## chalcopyrite In0.5Al0.5As, point defect H_i, under the most favorable growth conditions for the defect
r2SCAN+rVV10 with HSE06 band edges results
formation energy with Fermi level in mid gap: 1.90 eV

## AlCuTeSe (space group Cc), point defect Cu_Al, under the most favorable growth conditions for the defect
r2SCAN with HSE06 band edges results
remark: further charges may be stable
formation energy with Fermi level at valence band top (charge -1): 1.27 eV
formation energy with Fermi level at valence band top (charge -2): 2.55 eV
formation energy with Fermi level at valence band top (charge -3): 5.56 eV

## Al4AuPtBa2 (space group Amm2)
r2SCAN results
mean Bader charge (Ba): 1.19 e
mean Bader charge (Pt): -3.78 e
mean Bader charge (Au): -3.14 e
mean Bader charge (Al): 1.13 e

## MnCuBi2O6 (space group C2/m)
r2SCAN+U results
electrons per atom (filled shells, Bi 6s): 1.8
band centre from the valence band top (filled shells, Bi 6s): -8.51 eV
electrons per atom (filled shells, Bi 6p): 1.3
band centre from the valence band top (filled shells, Bi 6p): -4.02 eV
electrons per atom (filled shells, Cu 3d): 9.2
band centre from the valence band top (filled shells, Cu 3d): -4.06 eV

## SnAl5CaBa4 (space group P-6m2), point defect Bi_Sn, 1 out of 4
r2SCAN+rVV10 results
remark: doubtful
substitution energy: -0.7 eV

## BaCaMn4Bi4 (space group Pm)
PBEsol results
remark: not the ground state
density of states within about 0.2 eV of the Fermi level: 0.680 states/eV per atom
spin polarisation near the Fermi level: -12.86 %
largest spin moment on one atom: 3.619 μB

## Pt8Co (space group I4/mmm), +1.5% (001) biaxial strain
PBEsol results
volume: 15 Å³/atom

## TcRb2I2Cl4 (space group I4/mmm)
r2SCAN+rVV10 results
mean spins with what they induce (Tc): 3 μB

## Tl4RbI5 (space group Immm)
r2SCAN+rVV10 results
energy above hull: 20 meV/atom
cohesive energy: 2.65 eV/atom
density: 5.90 g/cm³
formation energy with spin-orbit coupling: -0.831 eV/atom

## K2TmCO7P (space group P21/m)
HSE06 results
remark: 4f levels left out
theoretical least direct gap: 6.36 eV

## MnK6S4 (space group P63mc)
r2SCAN+rVV10 results
vibrational free energy (50 K): 26 meV/atom
vibrational free energy (100 K): 22 meV/atom
vibrational free energy (200 K): 0.0 meV/atom
vibrational free energy (298 K): -33 meV/atom
vibrational free energy (600 K): -177 meV/atom
vibrational free energy (1000 K): -429 meV/atom

## tantalum disilicide (space group P3212)
r2SCAN results
density of states within about 0.4 eV of the Fermi level: 0.283 states/eV per atom

## Ir2ZnTe4 (space group Fd-3m)
r2SCAN+rVV10 results
vibrational free energy (50 K): 26 meV/atom
vibrational free energy (100 K): 22 meV/atom
vibrational free energy (200 K): 1 meV/atom
vibrational free energy (298 K): -32 meV/atom
vibrational free energy (600 K): -175 meV/atom
vibrational free energy (1000 K): -425 meV/atom

## Pt impurity at the Er site of the Er3Si5(0001)/Si(111) heterointerface, incorporated dose: 0.65x10^14 at/cm2
r2SCAN results
remark: another sort of site lies lower; an idealized interface; this method failed its lab check
segregation energy (from the interior of Er3Si5): 0.16 eV
shift of the electron barrier (doped less clean): 0.09 eV

## AuIn2(111)/single-layer GaTe junction
r2SCAN+rVV10 results
unrelaxed work of separation: 0.345 J/m²
spacing: 3.03 Å
work function of the contact: 4.22 eV
change of vacuum level on adding the sheet: -0.132 eV

## PdCo3 (space group P63/mmc)
r2SCAN results
interband ε2 (3 eV): 12
interband ε2 (5 eV): 6.5

## SnPd2Ba2 (space group Immm)
r2SCAN results
states at Fermi level with spin-orbit coupling: 0.56 per eV per atom

## Bi6Al2Ca5 (space group Pbam)
r2SCAN+rVV10 results
elastic constant (C11): 60.9 GPa
elastic constant (C12): 19.3 GPa
elastic constant (C13): 29.3 GPa
elastic constant (C22): 69.4 GPa
elastic constant (C23): 22.3 GPa
elastic constant (C33): 75.6 GPa

## Zn2LaMgGe2 (space group P-3m1)
PBEsol results
density of states within about 0.2 eV of the Fermi level: 0.334 states/eV per atom
Drude plasma energy (mean over directions): 5.059 eV
Drude plasma energy (in the basal plane): 5.776 eV
Drude plasma energy (along c): 3.174 eV
resistivity times mean free path, ρλ (mean over directions): 15.12 10⁻¹⁶ Ω m²
resistivity times mean free path, ρλ (in the basal plane): 12.08 10⁻¹⁶ Ω m²

## Nb4Co5Bi5 (space group I-4)
r2SCAN results
energy of formation: 0.0 eV/atom

## Nb3Sn(110)/FeAs2(010) junction
r2SCAN+rVV10 results
remark: this method failed a lab check: work of separation
work of separation: 4.23 J/m²

## Ir4Rh2RuCo (space group P2/m)
r2SCAN with spin–orbit coupling results
magnetic anisotropy constant: 1.11 MJ/m³
magnetic anisotropy energy: 0.75 meV per magnetic atom

## interface between P0.6Sc0.4O2.1 and GaN
dielectric-dependent PBE0 results
remark: a learned potential made the glass
theoretical insulator gap: 8.631 eV

## ordered CdS0.4Te0.6 (space group Imm2)
GAM results
mean electron mass: 0.09 m_e

## InRu2Zr3 (space group P4/mmm)
r2SCAN results
field gradient Vzz (Ru): 3.50 ×10²¹ V/m²
field gradient's asymmetry (Ru): 0.00
quadrupole coupling size (Ru): 39.0 MHz
highest NQR line (Ru): 11.7 MHz
field gradient Vzz (In): -5.67 ×10²¹ V/m²
field gradient's asymmetry (In): 0.00

## CuK6Si2O8 (space group P-1)
r2SCAN+U results
Neel temperature: 2.4 K
mean field temperature: 5.2 K
Curie Weiss temperature: -5.2 K
magnon bandwidth: 2.7 meV
fastest magnon speed: 2.6 km/s
slowest magnon speed: 0.14 km/s

## Ag3SbO4 (space group P4122)
r2SCAN with spin–orbit coupling results
valence spin splitting: 15 meV
valence spin splitting coefficient α: 0.13 eV Å
conduction spin splitting: 0.00 meV

## spinel cadmium indate
revPBE results
lattice constant a: 9.383 Å
expt.: a = 9.167 Å (spinel)

## Sn2CaSrO6 (space group Pmc21)
r2SCAN results
rms displacement at 298 K (Sn, a): 0.053 Å
rms displacement at 298 K (Sn, b): 0.054 Å
rms displacement at 298 K (Sn, c): 0.053 Å
rms displacement at 298 K (O, a): 0.085 Å
rms displacement at 298 K (O, b): 0.082 Å
rms displacement at 298 K (O, c): 0.084 Å

## Tl2Ga2Sb2O7 (space group P-3m1)
r2SCAN results
electron density of states mass: 0.95 m_e
effective density of conduction states at 300 K: 2.3e+19 per cm³
distance to the next conduction band: 0.92 eV
hole mass: 6.5 m_e
hole density of states mass: 17 m_e
effective density of valence states at 300 K: 1.7e+21 per cm³

## Sr4La4Al5TaSi2O24 (space group P-42m)
r2SCAN results
bulk modulus: 203 GPa

## ordered InAs0.25P0.75 (space group P-43m), point defect Vac_P
DD-RSH-CAM results
transition level above valence band (+3/+1): 0.15 eV
transition level below conduction band (+3/+1): 1.03 eV
transition level above valence band (+1/-1): 0.84 eV
transition level below conduction band (+1/-1): 0.34 eV